DFT results

SrIrPtGa2 [P4/nmm] / r2SCAN meta-GGA / Ga 4p PDOS per atom integrated over occupied states 2.2 / centre of gravity of the occupied Ga 4p states with respect to the Fermi energy -3.47 eV
RbTlSiSe3 [C2/m] / r2SCAN+rVV10 / Se 4p PDOS per atom integrated over occupied states 4.6 / occupied Se 4p band centre relative to the VBM -1.91 eV
cubic perovskite ThTaN3 / r2SCAN meta-GGA / N 2p PDOS per atom integrated over occupied states 4.1 / occupied N 2p band centre relative to the VBM -3.08 eV
SrPbCdCl6 [P4_2nm] / r2SCAN+rVV10 / Pb 6s PDOS per atom integrated over occupied states 2.0 / occupied Pb 6s band centre relative to the VBM -5.63 eV / Pb 6p PDOS per atom integrated over occupied states 1.2 / Cd 4d PDOS per atom integrated over occupied states 10 / occupied Cd 4d band centre relative to the VBM -6.84 eV / Cl 3p PDOS per atom integrated over occupied states 5.7